r2SCAN+rVV10 run on Hg2In2ThI6 (C2/m, #12) finished: volume = 43.1 Å³/atom
r²SCAN run on CuPd2Se4 (Fd-3m, #227) finished: volume = 20.4 Å³/atom
r2SCAN with HSE06 band edges run on Ba3Y2O6 (I4/mmm, #139), substitutional magnesium impurity at the yttrium site finished: emission width at 300 K (electron capture at charge 0) = 0.63 eV
r²SCAN run on Mn2WAl (P4/mmm, #123) finished: permittivity at 633 nm (ε1) = -5.5, permittivity at 633 nm (ε2) = 26
r²SCAN run on CuSb2S4 (Fd-3m, #227) finished: elastic constant (C11) = 100 GPa, elastic constant (C12) = 57.9 GPa, elastic constant (C44) = 30.3 GPa
r2SCAN+rVV10 run on Rb2LaCeTe4 (P2/m, #10) finished: nearest neighbours (Ce–Te) = 3.22 Å, nearest neighbours (La–Te) = 3.24 Å, nearest neighbours (Rb–Te) = 3.64 Å
r²SCAN run on La2Sc2Ge2C (I4/mmm, #139) finished: absorption of a small sphere in water (400 to 700 nm) = 16 μm²/μm³, absorption of a small sphere in water (700 to 1350 nm) = 4.6 μm²/μm³
HSE run on CrCoSi (Pnma), (001) surface, ending in Cr over Si, from the bulk band edges finished: surface electron affinity = 3.58 eV